Simulation summary

Task: estimate the r²SCAN result for intermetallic CaFeAl₉ [P6₃/mmc, #194] (remark: metallic, and in good metals electrons carry most of the heat).
Answer: ratio of bulk modulus to shear modulus 2.85, longitudinal sound velocity 6.32 km s⁻¹, shear-wave speed c_s 3.09 km s⁻¹, average sound velocity 3.47 km s⁻¹, Debye temperature θ_D 398 K and glass limit of κ_lat 1.0 W/(m·K)

Task: estimate the r²SCAN result for intermetallic YPdAl₄ [Cmcm, #63] (remark: metallic, and in good metals electrons carry most of the heat).
Answer: ratio of bulk modulus to shear modulus 1.73, longitudinal sound velocity 6.14 km s⁻¹, shear-wave speed c_s 3.51 km s⁻¹, average sound velocity 3.90 km s⁻¹, Debye temperature θ_D 441 K and glass limit of κ_lat 1.1 W/(m·K)

Task: estimate the r²SCAN result for intermetallic LaGa₄Al [Cmcm, #63] (remark: metallic, and in good metals electrons carry most of the heat).
Answer: ratio of bulk modulus to shear modulus 2.59, longitudinal sound velocity 4.09 km s⁻¹, shear-wave speed c_s 2.06 km s⁻¹, average sound velocity 2.31 km s⁻¹, Debye temperature θ_D 253 K and glass limit of κ_lat 0.62 W/(m·K)

Q: What does r²SCAN give for thulium nickel carbide (Tm₄Ni₁₃C₄) [Cmmm, #65] (remark: metallic, and in good metals electrons carry most of the heat)?
A: The ratio of bulk modulus to shear modulus is 2.40, the longitudinal sound velocity is 5.40 km s⁻¹, the shear-wave speed c_s is 2.79 km s⁻¹, the average sound velocity is 3.13 km s⁻¹, the Debye temperature θ_D is 402 K and the glass limit of κ_lat is 1.1 W/(m·K).

Task: estimate the r²SCAN result for calcium silver scandium selenide (Ca₂AgScSe₄) [P2/m, #10].
Answer: ratio of bulk modulus to shear modulus 1.99, longitudinal sound velocity 4.62 km s⁻¹, shear-wave speed c_s 2.53 km s⁻¹, average sound velocity 2.82 km s⁻¹, Debye temperature θ_D 292 K and glass limit of κ_lat 0.65 W/(m·K)

Task: estimate the r2SCAN+U+rVV10 result for fluckite CaMn(HAsO₄)₂·2H₂O.
Answer: ratio of bulk modulus to shear modulus 2.17, longitudinal sound velocity 5.06 km s⁻¹, shear-wave speed c_s 2.70 km s⁻¹, average sound velocity 3.02 km s⁻¹, Debye temperature θ_D 407 K and glass limit of κ_lat 1.2 W/(m·K)

Task: estimate the r²SCAN result for intermetallic BaAuIn₂Ga [Imm2, #44] (remark: metallic, and in good metals electrons carry most of the heat).
Answer: ratio of bulk modulus to shear modulus 2.30, longitudinal sound velocity 3.26 km s⁻¹, shear-wave speed c_s 1.71 km s⁻¹, average sound velocity 1.92 km s⁻¹, Debye temperature θ_D 192 K and glass limit of κ_lat 0.42 W/(m·K)

Q: What does r2SCAN+rVV10 give for manganese titanium telluride (MnTiTe₃) [R3̄, #148]?
A: The ratio of bulk modulus to shear modulus is 1.95, the longitudinal sound velocity is 3.68 km s⁻¹, the shear-wave speed c_s is 2.03 km s⁻¹, the average sound velocity is 2.26 km s⁻¹, the Debye temperature θ_D is 226 K and the glass limit of κ_lat is 0.49 W/(m·K).

Q: What does r²SCAN give for cubic Cu₃N?
A: The ratio of bulk modulus to shear modulus is 3.13, the longitudinal sound velocity is 5.43 km s⁻¹, the shear-wave speed c_s is 2.57 km s⁻¹, the average sound velocity is 2.89 km s⁻¹, the Debye temperature θ_D is 361 K and the glass limit of κ_lat is 1.0 W/(m·K).

Q: What does r2SCAN+rVV10 give for C₄H₆Ag₂F₆O₇S₂ [P1̄, #2]?
A: The ratio of bulk modulus to shear modulus is 2.71, the longitudinal sound velocity is 2.95 km s⁻¹, the shear-wave speed c_s is 1.47 km s⁻¹, the average sound velocity is 1.65 km s⁻¹, the Debye temperature θ_D is 220 K and the glass limit of κ_lat is 0.66 W/(m·K).

Q: What does r²SCAN give for intermetallic LaNiIrGa₂ [P4/nmm, #129] (remark: metallic, and in good metals electrons carry most of the heat)?
A: The ratio of bulk modulus to shear modulus is 2.66, the longitudinal sound velocity is 4.33 km s⁻¹, the shear-wave speed c_s is 2.17 km s⁻¹, the average sound velocity is 2.43 km s⁻¹, the Debye temperature θ_D is 276 K and the glass limit of κ_lat is 0.70 W/(m·K).

Q: What does r²SCAN give for HfZrSi₂O₈ [I4̄m2, #119]?
A: The ratio of bulk modulus to shear modulus is 2.10, the longitudinal sound velocity is 8.10 km s⁻¹, the shear-wave speed c_s is 4.37 km s⁻¹, the average sound velocity is 4.88 km s⁻¹, the Debye temperature θ_D is 656 K and the glass limit of κ_lat is 1.9 W/(m·K).

Task: estimate the r2SCAN+rVV10 result for C₆H₁₂N₂O₅S [P1̄, #2].
Answer: ratio of bulk modulus to shear modulus 2.58, longitudinal sound velocity 4.35 km s⁻¹, shear-wave speed c_s 2.20 km s⁻¹, average sound velocity 2.46 km s⁻¹, Debye temperature θ_D 363 K and glass limit of κ_lat 1.2 W/(m·K)

Q: What does r²SCAN give for intermetallic Mg₃ZrAu₄ [P4/mmm, #123] (remark: metallic, and in good metals electrons carry most of the heat)?
A: The ratio of bulk modulus to shear modulus is 2.75, the longitudinal sound velocity is 3.70 km s⁻¹, the shear-wave speed c_s is 1.83 km s⁻¹, the average sound velocity is 2.05 km s⁻¹, the Debye temperature θ_D is 233 K and the glass limit of κ_lat is 0.59 W/(m·K).

Task: estimate the r2SCAN+U result for FeGa(BO₃)₂ [R3̄, #148].
Answer: ratio of bulk modulus to shear modulus 1.87, longitudinal sound velocity 8.76 km s⁻¹, shear-wave speed c_s 4.89 km s⁻¹, average sound velocity 5.45 km s⁻¹, Debye temperature θ_D 786 K and glass limit of κ_lat 2.4 W/(m·K)

Q: What does r2SCAN+rVV10 give for barium yttrium silver selenide (BaYAgSe₃) [Cmcm, #63]?
A: The ratio of bulk modulus to shear modulus is 1.89, the longitudinal sound velocity is 3.82 km s⁻¹, the shear-wave speed c_s is 2.13 km s⁻¹, the average sound velocity is 2.37 km s⁻¹, the Debye temperature θ_D is 236 K and the glass limit of κ_lat is 0.50 W/(m·K).

Q: What does r²SCAN give for BaPO3F [P21/c]?
A: The ratio of bulk modulus to shear modulus is 2.28, the longitudinal sound velocity is 4.44 km s⁻¹, the shear-wave speed c_s is 2.34 km s⁻¹, the average sound velocity is 2.61 km s⁻¹, the Debye temperature θ_D is 316 K and the glass limit of κ_lat is 0.83 W/(m·K).

Q: What does r²SCAN give for intermetallic FePd₅ [P6̄2m, #189] (remark: metallic, and in good metals electrons carry most of the heat)?
A: The ratio of bulk modulus to shear modulus is 3.55, the longitudinal sound velocity is 4.78 km s⁻¹, the shear-wave speed c_s is 2.16 km s⁻¹, the average sound velocity is 2.44 km s⁻¹, the Debye temperature θ_D is 297 K and the glass limit of κ_lat is 0.85 W/(m·K).

Task: estimate the r²SCAN result for Mg2Ti3VS8 [Cm].
Answer: ratio of bulk modulus to shear modulus 2.80, longitudinal sound velocity 6.31 km s⁻¹, shear-wave speed c_s 3.11 km s⁻¹, average sound velocity 3.49 km s⁻¹, Debye temperature θ_D 385 K and glass limit of κ_lat 0.96 W/(m·K)

Task: estimate the r²SCAN result for ScTi2Cu4 [I4/mmm] (remark: metallic, and in good metals electrons carry most of the heat).
Answer: ratio of bulk modulus to shear modulus 2.31, longitudinal sound velocity 5.64 km s⁻¹, shear-wave speed c_s 2.96 km s⁻¹, average sound velocity 3.31 km s⁻¹, Debye temperature θ_D 405 K and glass limit of κ_lat 1.1 W/(m·K)

Q: What does r²SCAN give for intermetallic TiNbMnFe [F4̄3m, #216] (remark: metallic, and in good metals electrons carry most of the heat)?
A: The ratio of bulk modulus to shear modulus is 2.03, the longitudinal sound velocity is 6.83 km s⁻¹, the shear-wave speed c_s is 3.72 km s⁻¹, the average sound velocity is 4.15 km s⁻¹, the Debye temperature θ_D is 519 K and the glass limit of κ_lat is 1.4 W/(m·K).

Task: estimate the r²SCAN result for neodymium magnesium ruthenium oxide (Nd₂MgRuO₆) [P2₁/c, #14].
Answer: ratio of bulk modulus to shear modulus 3.09, longitudinal sound velocity 5.85 km s⁻¹, shear-wave speed c_s 2.78 km s⁻¹, average sound velocity 3.13 km s⁻¹, Debye temperature θ_D 406 K and glass limit of κ_lat 1.2 W/(m·K)

Q: What does r²SCAN give for BaCa₆O(PO₄)₄ [R3̄m, #166]?
A: The ratio of bulk modulus to shear modulus is 1.94, the longitudinal sound velocity is 6.88 km s⁻¹, the shear-wave speed c_s is 3.80 km s⁻¹, the average sound velocity is 4.24 km s⁻¹, the Debye temperature θ_D is 537 K and the glass limit of κ_lat is 1.5 W/(m·K).

Task: estimate the r²SCAN result for LaMg2In [F-43m] (remark: metallic, and in good metals electrons carry most of the heat).
Answer: ratio of bulk modulus to shear modulus 2.30, longitudinal sound velocity 3.86 km s⁻¹, shear-wave speed c_s 2.02 km s⁻¹, average sound velocity 2.26 km s⁻¹, Debye temperature θ_D 227 K and glass limit of κ_lat 0.50 W/(m·K)